Calculated properties

HSE run on Si2N2O (Cmc21), C on N's site next to P on Si's site finished: binding energy ((C_N-P_Si) (q = +1) formed from C_N (q = 0) + P_Si (q = +1), energy released on pairing) = 0.45 eV, binding energy ((C_N-P_Si) (q = 0) formed from C_N (q = -1) + P_Si (q = +1), energy released on pairing) = 1.72 eV, binding energy ((C_N-P_Si) (q = -2) formed from C_N (q = -1) + P_Si (q = -1), energy released on pairing) = -0.26 eV
r²SCAN run on orthorhombic ordered W0.5Mo0.5C (Amm2, no. 38) finished: λ_ep = 0.171, electron mean free path (EMFP) at 300 K = 22.38 nm
r²SCAN run on hexagonal FrCr3Se3 (P63/m, no. 176) finished: largest spin magnetic moment in an atom-centered sphere = 3.25 Bohr magnetons
HSE run on trigonal Tl2PdPt3S6 (P-3m1, no. 164) finished: computed VBM–CBM gap = 0.8 eV
r2SCAN+rVV10 run on tetragonal La4GeSe3(101) (I4/mmm, no. 139), terminated by half a plane of LaSe, with LaSe and LaGe beneath finished: WF = 2.4 eV
r2SCAN+rVV10 run on orthorhombic CoB(110) on top of orthorhombic Zn2SnO4(001) [spinel (100)], coincidence cell 3 (remark: this method failed a lab check: work of separation) finished: work of separation W_sep = 2.11 J m⁻²
G0W0 from r2SCAN (with r2SCAN's spin-orbit coupling added) run on monoclinic Cd5Be2O7 (C2, no. 5) finished: computed G0W0+SOC direct band gap = 2.08 eV, computed direct QP gap minus fundamental QP gap (G_0W_0, SOC included) = 0.00 eV
r²SCAN run on orthorhombic La2Al3Sn3 (Pmmm, no. 47) finished: avg. Bader charge (La) = 1.20 e, avg. Bader charge (Al) = -0.15 e, avg. Bader charge (Sn) = -0.65 e
HSE06+SOC run on tetragonal KAg2SbS4 (I-42m, no. 121) finished: undoped thermopower S at 600 K with relaxation time inversely proportional to the DOS = -837 uV/K, undoped thermopower S at 900 K with relaxation time inversely proportional to the DOS = -589 uV/K
r²SCAN run on tetragonal Y2VRu5Si2 (P4/mbm, no. 127) finished: electronic density of states at the Fermi level N(E_F) = 0.32 per eV per atom
r2SCAN+SOC run on La3NbO7 (Cmcm), electrons finished: (S²σ/τ)_max at T = 300 K = 14 ×10¹⁰ W/(m K² s), (S²σ/τ)_max at T = 600 K = 23 ×10¹⁰ W/(m K² s), (S²σ/τ)_max at T = 900 K = 31 ×10¹⁰ W/(m K² s)
r2SCAN+rVV10 run on monoclinic C16H18O8Zn (C2, no. 5) finished: number of 2p electrons per oxygen atom in filled states = 4.7, centre of gravity of the occupied O 2p states with respect to the top of the valence band = -4.51 eV
HSE run on rhombohedral ZnGaAsS (R3m, no. 160) finished: magnetization M = 0.0 Bohr magnetons per atom
r2SCAN+U run on rhombohedral KTl2UBr6 (R3, no. 146) finished: formation energy from the elements = -1.5 eV per atom
r2SCAN with the coupling to phonons run on tetragonal Nb4CN2 (I4/mmm, no. 139), spin-orbit: if heavy finished: electronic heat capacity coefficient calculated with r2SCAN, after any correction for spin-orbit interaction = 13.74 mJ/(mol K²)
r²SCAN run on tetragonal NbMn4P2 (P42/mnm, no. 136) finished: ρλ product along the least favorable axis = 27.9 ×10⁻¹⁶ Ω m²
r2SCAN+rVV10 run on triclinic C22H18N4O2S2 (P-1, no. 2) finished: unsigned quadrupole coupling constant (QCC) of S = 34.2 MHz, S NQR frequency ν_NQR (highest line) = 19.0 MHz
r²SCAN run on hexagonal LaFe2Al9 (P6/mmm, no. 191) finished: volume dependence of the magnetic moment, ∂ln m/∂ln V = 4.80, inverse volume compressibility = 92.5 GPa
r2SCAN+U run on kagome-staircase nickel orthovanadate finished: minimum V–O interatomic distance = 1.70 Å, minimum Ni–O interatomic distance = 2.01 Å
r2SCAN with HSE06 band edges run on heidornite (Na2Ca3B5O8(SO4)2(OH)2Cl), H vacancy finished: zero-phonon energy for electron capture at a centre of charge 0 = 4.95 eV, Franck–Condon shift for electron capture at charge 0 = 1.74 eV, average phonon energy for electron capture in charge state 0 = 95 meV, Huang–Rhys factor S (lower bound, electron capture, q = 0) = 18.4, classical ΔE_b for nonradiative electron capture at charge 0 = 1.48 eV, emission maximum assuming radiative electron capture by a center of charge 0 = 3.21 eV
r²SCAN run on hexagonal HfFeGe (P63/mmc, no. 194) finished: formation energy from the elements = -0.3 eV per atom
r²SCAN run on tetragonal dihafnium silicide (I4/mcm, no. 140) finished: bulk modulus K = 148 GPa
r2SCAN+rVV10 run on 2H-vanadium(IV) sulfide finished: cell volume per atom = 18 Å^3/atom
r2SCAN+rVV10 with dielectric-dependent hybrid r2SCAN band edges run on I-42d AgInSe2(110) on F-43m CdS(110) (remark: not checked against measurements) finished: ΔE_v (AgInSe2 relative to CdS) = 1.16 eV, ΔE_c (AgInSe2 relative to CdS) = -0.40 eV